Calculated properties

r2SCAN+rVV10 run on trigonal Cl8CsGa2In in P-3 finished: energy separation between the two highest valence bands = 1.32 eV
DFT-PBEsol run on Zn2Cd2SeTe3 in Amm2 finished: hole effective mass (harmonic mean over directions) = 0.138 m_0, median optical transition energy E_med = 4.193 eV
DFT-r2SCAN run on tetragonal SbSc2Se in P4/mmm, lattice fixed to that of In2SbSe finished: DOS within ~0.2 eV of E_F = 0.587 states/eV per atom, average v_F = 4.477 10⁵ m/s
PBEsol+U+D3(BJ) run on monoclinic CuNa5O4 in C2/m finished: atomic volume = 13.4 Å³/atom